MgZnAl2 (space group I4/mmm) was studied in DFT (r2SCAN), where its interband part of Im ε(ω) at a photon energy of 0.5 eV equals 67, its interband part of Im ε(ω) at a photon energy of 0.75 eV equals 67, its interband part of Im ε(ω) at a photon energy of 1 eV equals 40, its interband part of Im ε(ω) at a photon energy of 1.25 eV equals 36, its interband part of Im ε(ω) at a photon energy of 1.5 eV equals 27 and its interband part of Im ε(ω) at a photon energy of 2 eV equals 39. Within DFT (r2SCAN), VCr (space group Imma) is found to have an interband part of Im ε(ω) at a photon energy of 0.5 eV of 67, an interband part of Im ε(ω) at a photon energy of 0.75 eV of 47, an interband part of Im ε(ω) at a photon energy of 1 eV of 32, an interband part of Im ε(ω) at a photon energy of 1.25 eV of 20, an interband part of Im ε(ω) at a photon energy of 1.5 eV of 17 and an interband part of Im ε(ω) at a photon energy of 2 eV of 24. Within DFT (r2SCAN), orthorhombic W2RhIr (space group Pmm2) is found to have an interband part of Im ε(ω) at a photon energy of 3 eV of 28 and an interband part of Im ε(ω) at a photon energy of 5 eV of 16. Within DFT (r2SCAN), Ca2RuIrGe2 (space group Ibam) is found to have an interband part of Im ε(ω) at a photon energy of 3 eV of 12 and an interband part of Im ε(ω) at a photon energy of 5 eV of 7.3. Sr2Pd6Si (space group R-3m) was studied in DFT (r2SCAN), where its interband part of Im ε(ω) at a photon energy of 3 eV equals 12 and its interband part of Im ε(ω) at a photon energy of 5 eV equals 5.0. Within DFT (r2SCAN), B2 PrMg is found to have an interband part of Im ε(ω) at a photon energy of 0.5 eV of 25, an interband part of Im ε(ω) at a photon energy of 0.75 eV of 29, an interband part of Im ε(ω) at a photon energy of 1 eV of 29, an interband part of Im ε(ω) at a photon energy of 1.25 eV of 31, an interband part of Im ε(ω) at a photon energy of 1.5 eV of 29 and an interband part of Im ε(ω) at a photon energy of 2 eV of 23. orthorhombic PtCu8Au2 (space group Immm) was studied in DFT (r2SCAN), where its interband part of Im ε(ω) at a photon energy of 0.5 eV equals 81, its interband part of Im ε(ω) at a photon energy of 0.75 eV equals 41, its interband part of Im ε(ω) at a photon energy of 1 eV equals 26, its interband part of Im ε(ω) at a photon energy of 1.25 eV equals 16, its interband part of Im ε(ω) at a photon energy of 1.5 eV equals 14 and its interband part of Im ε(ω) at a photon energy of 2 eV equals 13. monoclinic CaMg5Sn6 (space group C2/m) was studied in DFT (r2SCAN), where its interband part of Im ε(ω) at a photon energy of 0.5 eV equals 73, its interband part of Im ε(ω) at a photon energy of 0.75 eV equals 51, its interband part of Im ε(ω) at a photon energy of 1 eV equals 32, its interband part of Im ε(ω) at a photon energy of 1.25 eV equals 21, its interband part of Im ε(ω) at a photon energy of 1.5 eV equals 21 and its interband part of Im ε(ω) at a photon energy of 2 eV equals 24. Within r2SCAN+rVV10, rhombohedral Bi2SbTe (space group R-3m) is found to have an interband part of Im ε(ω) at a photon energy of 3 eV of 2.8 and an interband part of Im ε(ω) at a photon energy of 5 eV of 0.76. Within DFT (r2SCAN), hexagonal Zr6CoSe2 (space group P-62m) is found to have an interband part of Im ε(ω) at a photon energy of 3 eV of 15 and an interband part of Im ε(ω) at a photon energy of 5 eV of 8.7. Within DFT (r2SCAN), orthorhombic TaRhCu (space group Ama2) is found to have an interband part of Im ε(ω) at a photon energy of 0.5 eV of 39, an interband part of Im ε(ω) at a photon energy of 0.75 eV of 36, an interband part of Im ε(ω) at a photon energy of 1 eV of 30, an interband part of Im ε(ω) at a photon energy of 1.25 eV of 24, an interband part of Im ε(ω) at a photon energy of 1.5 eV of 19 and an interband part of Im ε(ω) at a photon energy of 2 eV of 20. tetragonal MgZr2TiC (space group P4/mmm) was studied in DFT (r2SCAN), where its interband part of Im ε(ω) at a photon energy of 3 eV equals 16 and its interband part of Im ε(ω) at a photon energy of 5 eV equals 8.8. Within DFT (r2SCAN), Y2Cu4Zn3Al (space group P-4m2) is found to have an interband part of Im ε(ω) at a photon energy of 0.5 eV of 111, an interband part of Im ε(ω) at a photon energy of 0.75 eV of 50, an interband part of Im ε(ω) at a photon energy of 1 eV of 33, an interband part of Im ε(ω) at a photon energy of 1.25 eV of 17, an interband part of Im ε(ω) at a photon energy of 1.5 eV of 11 and an interband part of Im ε(ω) at a photon energy of 2 eV of 6.9. tetragonal Ca2YMg5 (space group I4/mmm) was studied in DFT (r2SCAN), where its interband part of Im ε(ω) at a photon energy of 3 eV equals 8.0 and its interband part of Im ε(ω) at a photon energy of 5 eV equals 3.0. cubic Li4AgCu3F12 (space group Im-3) was studied in r2SCAN+U, where its interband part of Im ε(ω) at a photon energy of 3 eV equals 0.89 and its interband part of Im ε(ω) at a photon energy of 5 eV equals 0.58. Within DFT (r2SCAN), orthorhombic La7Co2In3 (space group Cmmm) is found to have an interband part of Im ε(ω) at a photon energy of 0.5 eV of 66, an interband part of Im ε(ω) at a photon energy of 0.75 eV of 51, an interband part of Im ε(ω) at a photon energy of 1 eV of 49, an interband part of Im ε(ω) at a photon energy of 1.25 eV of 34, an interband part of Im ε(ω) at a photon energy of 1.5 eV of 25 and an interband part of Im ε(ω) at a photon energy of 2 eV of 18.